[r²SCAN+rVV10] Pb3KSbTe5 [C2/m]: conventional cell volume (40 atoms) = 1394 Å³